At the DFT (r2SCAN) level, Ca2La3 in R-3m, No. 166 shows a mean atomic volume of 40.3 Å3/atom.

According to MACE-MPA-0 (machine-learned potential), LaRh2SiP in I4mm, No. 107 has a mean atomic volume of 17.2 Å3/atom.

At the SCAN level, MnGa4 in Im-3m, No. 229 shows a mean atomic volume of 17.0 Å3/atom.

At the DFT (r2SCAN) level, MgTiPdZn in F-43m, No. 216 shows a mean atomic volume of 15.7 Å3/atom.